DFT results

Within r2SCAN+D3(BJ), Ti3N2 (R-3c) is found to have a unit-cell volume (hexagonal axes, Z = 6) of 329.1 Å³.

Zr₃GeO₈ (C2/m) was studied in rigid-ion Morse (force field), where its unit-cell volume (24 atoms) equals 285.7 Å³ and its volume per atom equals 11.90 Å³.

Ge₃Se₂S (P3m1) was studied in r2SCAN+rVV10, where its unit-cell volume equals 132.7 Å³ and its number of atoms in the cell equals 6.

Ta2NbP3 (P-6) was studied in r²SCAN, where its unit-cell volume (Z = 1) equals 107.5 Å³.

Within r²SCAN, silver metavanadate (R3̄) is found to have a unit-cell volume (hexagonal axes) of 356.1 Å³, a number of atoms in the cell of 30 and a volume per atom of 11.87 Å³.

Within PBE, Pd₃Pb (Pm3̄m) is found to have a unit-cell volume (4 atoms) of 69.48 Å³.

Within LDA, silver(I,III) oxide (P4₂/mmc) is found to have a unit-cell volume of 55.26 Å³, a number of formula units Z of 2 and a volume per atom of 13.82 Å³.

Within r²SCAN, nickel (P4₁32) is found to have a unit-cell volume of 215.2 Å³ and a number of atoms in the cell of 20.

Within r2SCAN+rVV10, Sr₆BiP₂I₃ (C2/m) is found to have a unit-cell volume (Z = 2) of 869.0 Å³.

BaMnF6 (R-3m) was studied in r²SCAN, where its unit-cell volume (hexagonal axes, 24 atoms) equals 330.2 Å³ and its volume per atom equals 13.76 Å³.

In₅Ga₄Sn₂ (C2/m) was studied in r²SCAN, where its unit-cell volume equals 544.7 Å³ and its number of atoms in the cell equals 22.

Within PBEsol, Zr2WCo3AlGe2 (Pm) is found to have a unit-cell volume of 129.6 Å³, a number of formula units Z of 1 and a volume per atom of 14.40 Å³.